First-principles data

At the r2SCAN+rVV10 with HSE06 band edges level, Cm AlGa3N4(010) [wurtzite (11-20)] on Cmc21 Zn2PN3(100) shows an E_v(AlGa3N4) - E_v(Zn2PN3) of 0.411 eV and an E_c(AlGa3N4) - E_c(Zn2PN3) of -0.0688 eV.